Computed values

DFT-PBEsol predicts that VBO4 in I-4 has a cell volume V of 179.9 Å³ and a number of atoms in the cell of 12.
PBEsol+D3(BJ) gives ordered Cs0.5Rb0.5ZnBi in P-3m1 a volume of the conventional unit cell (6 atoms) of 206.1 Å³.
DFT-r2SCAN gives K7Mn2O6Br3 in P-6 a volume of the conventional unit cell of 531.2 Å³ and a number of formula units Z of 1.
DFT-r2SCAN predicts that orthorhombic lithium copper vanadate has a conventional cell volume of 283.6 Å³, a number of atoms in the cell of 28 and a volume per atom of 10.13 Å³.
DFT-PBEsol predicts that HfNiSi4 in C2/m has a unit-cell volume (Z = 2) of 182.6 Å³.
DFT-HSE06 gives Co4AlSi3 in Im-3m a volume of the unit cell (Z = 2) of 169.2 Å³ and a volume per atom of 10.58 Å³.
DFT-r2SCAN gives PdPb in Cmcm a volume of the conventional unit cell (Z = 4) of 176.8 Å³ and a volume per atom of 22.10 Å³.
PBE+D3(BJ) predicts that WSnS3Se in Pm has a unit cell volume of 253.8 Å³ and a number of formula units Z of 2.